First-principles data

* Fe5Co4Pt (P4/mmm): LDA cell volume V (Z = 1) 110.6 Å³
* NaCd4P3 (R-3m): r2SCAN cell volume V (hexagonal axes) 547.2 Å³, number of formula units Z 3